DFT results

When Heusler Ni₂TiGa in Fm-3m, cubic is calculated with RPBE, the volume of the conventional unit cell (Z = 4) is 210.2 Å³.

When CaLaRhGe2 in C2/m is calculated with r2SCAN meta-GGA, the volume of the conventional unit cell (Z = 4) is 465.2 Å³.

We ran PET-OMAD-S (machine-learned potential) on GeSc₂Se₂S₂ in Imm2, orthorhombic and found that its volume of the conventional unit cell (Z = 2) is 298.5 Å³.

When AgAlC2O6 in R-3 is calculated with DFT-LDA, the volume of the conventional unit cell (hexagonal axes, Z = 3) is 290.3 Å³.

We ran HSE06 hybrid DFT on KNb₃O₈ in Pmmn, orthorhombic and found that its volume of the conventional unit cell (24 atoms) is 373.7 Å³ and its volume per atom is 15.57 Å³.

When InB₄AlSb₆ in Cm, monoclinic is calculated with PET-OMAD-S (machine-learned potential), the volume of the conventional unit cell is 525.7 Å³ and the number of atoms in the cell is 24.

When Co₃Ni₃Sb₂ in P4mm, tetragonal is calculated with PET-OMat-S (machine-learned potential), the volume of the conventional unit cell (8 atoms) is 101.9 Å³.

We ran PET-MAD-S 1.6 (machine-learned potential) on chalcopyrite AgInS2 in I-42d and found that its volume of the conventional unit cell is 393.8 Å³ and its number of atoms in the cell is 16.